DFT results

W7Si3 (tungsten silicide) [P4/nmm, #129]
functional: r2SCAN meta-GGA
E_hull (compound itself excluded from the hull): 5 meV atom⁻¹
total density of states (TDOS) at EF: 0.33 per eV per atom

In2SbSe [I41/amd]
functional: r²SCAN+rVV10
remark: with spin-orbit coupling
E_hull (compound itself excluded from the hull): 61 meV atom⁻¹